Computed values

crystal	theory	remark	valence band offset of the film with respect to the substrate [eV]	conduction band offset of the film with respect to the substrate [eV]
sodium magnesium fluoride (010)/Lu<sub>2</sub>WO<sub>6</sub> (100) heterostructure	r²SCAN+rVV10 with HSE06 band edges	-	-2.12	2.74
silicon (110)/AlInP<sub>2</sub> (112) [zincblende (110)] heterostructure, lattice match 2	r²SCAN+rVV10 with HSE06 band edges	not checked against measurements	0.40	-0.67
silicon diselenide (010)/indium phosphide (110) heterostructure, lattice match 2	r²SCAN+rVV10 with HSE06 band edges	-	-0.850	0.425
rhodium(III) oxide (001)/tetragonal hafnium oxide (100) heterostructure	r²SCAN+rVV10 with HSE06 band edges	-	0.89	-2.85
strontium fluoride (110)/zinc chromite (110) heterostructure	r²SCAN+rVV10 with HSE06 band edges	-	-3.82	0.994
zirconium dichloride (0001)/germanium (111) heterostructure	r²SCAN+rVV10 with HSE06 band edges	-	-0.426	0.271
BaMg<sub>2</sub>P<sub>2</sub> (10-11)/cubic germanium telluride (100) heterostructure	r²SCAN+rVV10 with HSE06 band edges	-	-0.98	0.50
Ia-3 Lu2O3(110) on F-43m CdS(110)	r²SCAN+rVV10 with HSE06 band edges	-	-0.90	2.71
CaPtO<sub>3</sub> (110)/dysprosium oxide (110) heterostructure	r²SCAN+rVV10 with HSE06 band edges	4f levels left out	0.94	-1.44
Si<sub>3</sub>Ge (112) [diamond structure (110)]/tetragonal barium titanate (110) heterostructure, lattice match 2	r²SCAN+rVV10 with HSE06 band edges	-	3.09	0.630
Fm-3m PbSe(100) on I-42d MgSiAs2(101)	r²SCAN+rVV10 with HSE06 band edges	-	0.164	-1.28
copper indium diselenide (110)/rhombohedral barium titanate (11-20) heterostructure	r²SCAN+rVV10 with HSE06 band edges	-	2.65	-0.27